DFT results

Within r²SCAN, Co2SiZn [P4/mmm] is found to have a C11 of 346 GPa, a C12 of 134 GPa, a C13 of 149 GPa, a C33 of 238 GPa, a C44 of 139 GPa and a C66 of 121 GPa.
Within HSE06, N6WZr3 [Cmc2_1] is found to have a calculated minimum direct energy gap of 2.94 eV, a calculated SOC-corrected band gap of 2.59 eV and a calculated smallest direct gap including spin–orbit coupling (SOC) of 2.93 eV.
Within r²SCAN, SrAu2O4 [I41/a] (at 300 K) is found to have a cubic force at classical thermal amplitudes (% of harmonic) of 14, a percent 4-phonon contribution to τ⁻¹ of heat-carrying phonons of 5 and a percentage of lattice thermal conductivity from wave-like tunnelling of 1.
Within r²SCAN, the (111) facet of B20 GeRu [P2_13] (Ge-terminated, with Ru beneath) is found to have a work function of 4.61 eV.
Within rVV10, NbSn2S4Se2 [C2/m] is found to have a lowest zone-center optical phonon frequency (negative if imaginary) of -82.34 1/cm.
Within r²SCAN, CoPt2Zr5 [Pbam] is found to have a formation energy of -0.64 eV atom⁻¹.
BaCaGe [P4/nmm] (temp. 600 K) was studied in r²SCAN, where its κL along a equals 1.0 W/m·K, its κL along b equals 1.0 W/m·K and its LTC along the c-axis equals 0.54 W/m·K.
molybdenum(IV) telluride (MoTe2) [P-6m2] was studied in r2SCAN+rVV10 and r2SCAN, where its wavenumber ν̃ of the most intense IR line equals 238 1/cm, its IIR of the strongest band equals 225 km/mol, its total integrated IR intensity equals 291 km/mol and its maximum polar LO phonon wavenumber equals 294 1/cm.